{"compound": "tetragonal DyAsO₄", "space_group": "No. 141", "system": "300 K", "method": "r²SCAN", "cubic anharmonic force as a percentage of the harmonic force at classical thermal displacements": 14, "percent of heat-carrying phonon scattering due to four-phonon processes": 5, "Wigner coherence term as a percentage of total κL": 3}
{"compound": "cubic CaGd₂O₄", "space_group": "No. 227", "system": "600 K", "method": "r²SCAN", "cubic anharmonic force as a percentage of the harmonic force at classical thermal displacements": 23, "percent of heat-carrying phonon scattering due to four-phonon processes": 9, "Wigner coherence term as a percentage of total κL": 8}
{"compound": "tetragonal SbBO₄", "space_group": "No. 141", "system": "600 K", "method": "r²SCAN", "cubic anharmonic force as a percentage of the harmonic force at classical thermal displacements": 15, "percent of heat-carrying phonon scattering due to four-phonon processes": 6, "Wigner coherence term as a percentage of total κL": 7}
{"compound": "monoclinic SrCo₂O₄", "space_group": "No. 11", "system": "600 K", "method": "r2SCAN+U", "cubic anharmonic force as a percentage of the harmonic force at classical thermal displacements": 18, "percent of heat-carrying phonon scattering due to four-phonon processes": 6, "Wigner coherence term as a percentage of total κL": 4}
{"compound": "rhombohedral CaHgO₂", "space_group": "No. 166", "system": "600 K", "method": "r²SCAN", "cubic anharmonic force as a percentage of the harmonic force at classical thermal displacements": 27, "percent of heat-carrying phonon scattering due to four-phonon processes": 13, "Wigner coherence term as a percentage of total κL": 3}
{"compound": "cubic Ce₃Cu₃Sb₄", "space_group": "No. 220", "system": "300 K", "method": "r²SCAN", "cubic anharmonic force as a percentage of the harmonic force at classical thermal displacements": 17, "percent of heat-carrying phonon scattering due to four-phonon processes": 6, "Wigner coherence term as a percentage of total κL": 10}
{"compound": "Mn2GeSe4", "space_group": "Pnma", "system": "at 300 K", "method": "r²SCAN", "cubic anharmonic force as a percentage of the harmonic force at classical thermal displacements": 20, "percent of heat-carrying phonon scattering due to four-phonon processes": 8, "Wigner coherence term as a percentage of total κL": 16}
{"compound": "rhombohedral La₆MoO₁₂", "space_group": "No. 148", "system": "300 K", "method": "r²SCAN", "cubic anharmonic force as a percentage of the harmonic force at classical thermal displacements": 15, "percent of heat-carrying phonon scattering due to four-phonon processes": 6, "Wigner coherence term as a percentage of total κL": 14}
{"compound": "orthorhombic TmAgSe₂", "space_group": "No. 19", "system": "300 K", "method": "r²SCAN", "cubic anharmonic force as a percentage of the harmonic force at classical thermal displacements": 23, "percent of heat-carrying phonon scattering due to four-phonon processes": 17, "Wigner coherence term as a percentage of total κL": 25}
{"compound": "NiMn2O4", "space_group": "Imma", "system": "at 600 K", "method": "r2SCAN+U", "cubic anharmonic force as a percentage of the harmonic force at classical thermal displacements": 23, "percent of heat-carrying phonon scattering due to four-phonon processes": 7, "Wigner coherence term as a percentage of total κL": 6}
{"compound": "hexagonal CuAuGa₂O₄", "space_group": "No. 187", "system": "300 K", "method": "r²SCAN", "cubic anharmonic force as a percentage of the harmonic force at classical thermal displacements": 16, "percent of heat-carrying phonon scattering due to four-phonon processes": 10, "Wigner coherence term as a percentage of total κL": 1}
{"compound": "tetragonal Ba₂CoSi₂O₇", "system": "300 K", "method": "r2SCAN+U", "cubic anharmonic force as a percentage of the harmonic force at classical thermal displacements": 15, "percent of heat-carrying phonon scattering due to four-phonon processes": 6, "Wigner coherence term as a percentage of total κL": 10}